## Ba2LaFeO6 in Fm-3m, No. 225
HSE06 hybrid DFT results
remark: not the ground state
magnetic moment per formula unit: 3.0 μB

## Cu5Zn4Al in P4/mmm
r2SCAN meta-GGA results
total magnetization: 0.00 μB per formula unit

## Ag2BeSiSe4 in I-4
r2SCAN+rVV10 results
net moment: 0.00 μB/formula unit

## LaIrCo2 in C2/m, No. 12
optB86b-vdW results
remark: another spin order may be lower
magnetic moment: 1.90 μB/formula unit